Computed values

Calculations on Ti8C4O3 (space group C2/m, no. 12) with r²SCAN yield a Drude plasma energy ħΩ_p of 2.94 eV, a square root of the mean-square Fermi velocity of 2.87 ×10⁵ m/s, a product of resistivity and mean free path of 17.8 ×10⁻¹⁶ Ω m², a ħω_p,min of 2.50 eV, a largest principal plasma frequency of 3.23 eV and a resistivity × MFP along the best axis of 15.2 ×10⁻¹⁶ Ω m².
Calculations on Hf6MnGa2 (space group P-62m, no. 189) with r²SCAN yield an average Bader volume per Hf atom of 17.8 Å^3, an average Bader volume per Mn atom of 21.1 Å^3 and an average Bader volume per Ga atom of 23.6 Å^3.
With HSE06 + spin-orbit coupling, we obtain for n-type conduction in K2PdS2 (space group Immm, no. 71) a (S²σ/τ)_max at T = 300 K of 25 ×10¹⁰ W/(m K² s), a (S²σ/τ)_max at T = 600 K of 49 ×10¹⁰ W/(m K² s) and a (S²σ/τ)_max at T = 900 K of 71 ×10¹⁰ W/(m K² s).
Calculations on delafossite PtCoO2 (01-12) on top of antiperovskite Ti3InN (100), coincidence cell 3 with r2SCAN+rVV10 yield an interface separation energy of 3.61 J m-2, a minimum atom–atom distance between film and substrate of 1.92 Å and a contact potential difference (CPD) of 1.39 eV.
Calculations on V_H in LiCa2C3H (space group P4/mbm, no. 127) with r2SCAN with HSE06 band edges yield a full width at half maximum of the emission band at 300 K for hole capture at charge -1 of 0.42 eV.
With r²SCAN, we obtain for YNiHgGe2 (space group I-4m2) (+2.25% biaxial strain in the (001) plane, other dimensions held) (remark: without LO-TO splitting) a highest phonon wavenumber at q = 0 (without LO–TO splitting) of 254 cm^-1.
Calculations on AgZn5Al4 (space group C2/m, no. 12) with r²SCAN yield a reflectance at a wavelength of 450 nm of 78 %, a reflectance at a wavelength of 550 nm of 78 %, a reflectance at a wavelength of 633 nm of 82 % and a reflectance at a wavelength of 650 nm of 83 %.
With r²SCAN, we obtain for Sc4Ni2RhCu (space group R-3m, no. 166) a Sc 3d PDOS per atom integrated over occupied states of 1.9, a centre of gravity of the occupied Sc 3d states with respect to the Fermi energy of -2.22 eV, a Ni 3d PDOS per atom integrated over occupied states of 8.9, a centre of gravity of the occupied Ni 3d states with respect to the Fermi energy of -2.00 eV, a Rh 4d PDOS per atom integrated over occupied states of 8.4 and a centre of gravity of the occupied Rh 4d states with respect to the Fermi energy of -2.94 eV.
With r2SCAN+SOC, we obtain for the (010) surface of CsAuClF2 (space group C2/m) (9.8 Å film) an E_surf of 0.2 J m-2.
Calculations on Ca2PdPt3Sn4 (space group P-4m2, no. 115) with r²SCAN yield a ħω_p (intraband, unscreened) of 4.79 eV, a smallest principal value of unscreened ħω_p of 3.25 eV, a position of the lowest plasmon resonance of 12.23 eV, a plasmonic quality factor −ε1/ε2 at 633 nm of 0.89, a solar absorptance of an opaque sample of 34 % and a T_lum (film thickness 10 nm) of 40 %.
Calculations on In in place of Ga at the interface of Pd(001) on GaAs(001) (1.56×10¹⁴ per cm²) with HSE (remark: an idealized interface; the same calculation in r2SCAN failed its lab check on Si and Ge) yield an E(solute at interface) − E(solute in bulk GaAs) of -0.09 eV.
With r2SCAN+rVV10 with HSE06 band edges, we obtain for the cubic TiRu (110)/hexagonal MoTe2 (0001) interface (remark: this method failed a lab check: a barrier's change between two metals on one substrate) an n-type Schottky barrier height of 0.310 eV and a p-type Schottky barrier height of 0.899 eV.
Calculations on Ni5AsSe2 (space group I4/mmm, no. 139) with r2SCAN+rVV10 yield a density of states at the Fermi level of 0.71 per eV per atom.
With r²SCAN, we obtain for K2ZnCr2O8·2H2O (space group C2/c) an O 2p PDOS per atom integrated over occupied states of 4.8, a centroid of the occupied O 2p PDOS (E_VBM = 0) of -2.28 eV, a H 1s PDOS per atom integrated over occupied states of 0.3 and a centroid of the occupied H 1s PDOS (E_VBM = 0) of -6.86 eV.
Calculations on Y2In2S (space group R-3m, no. 166) (+1% biaxial strain in the (0001) plane) with r²SCAN (remark: without LO-TO splitting) yield a highest phonon wavenumber at q = 0 (without LO–TO splitting) of 309 cm^-1.
Calculations on Pb2ScNbO6 (space group R-3, no. 148) with HSE yield a lowest q = 0 optical phonon frequency ν_opt (minus sign if imaginary) of -83.36 cm^-1.